According to DFT-r2SCAN, rhombohedral BaMg2Zn2Ge2 [R-3m] has a distance to the convex hull of 102 meV atom⁻¹, an atomization energy per atom of 2.64 eV/atom, a total density of states (TDOS) at E_F of 0.23 per eV per atom, a Sommerfeld constant without mass enhancement of 3.85 mJ/(mol K²) and a D_calc of 5.03 g cm⁻³.

At the DFT-r2SCAN level, cubic ScHfZn4 [F-43m] shows a distance to the convex hull of 41 meV atom⁻¹, an atomization energy per atom of 3.02 eV/atom, a total density of states (TDOS) at E_F of 0.50 per eV per atom, a Sommerfeld constant without mass enhancement of 7.08 mJ/(mol K²), a D_calc of 8.22 g cm⁻³ and a DFT+SOC formation energy of -0.307 eV/atom.

According to DFT-r2SCAN, double perovskite La2MgPtO6 has a S_vib(50 K) of 15 J/(mol K), a S_vib(100 K) of 56 J/(mol K), a S_vib(200 K) of 141 J/(mol K), a S_vib(298 K) of 213 J/(mol K), a S_vib(600 K) of 366 J/(mol K) and a S_vib(1000 K) of 488 J/(mol K).

At the DFT-r2SCAN level, cubic Mg3Ta2Al18 [Fd-3m] shows a C_V,m at 50 K of 87 J/(mol K), a C_V,m at 100 K of 278 J/(mol K), a C_V,m at 200 K of 460 J/(mol K), a C_V,m at 298 K of 515 J/(mol K), a C_V,m at 600 K of 559 J/(mol K) and a C_V,m at 1000 K of 568 J/(mol K).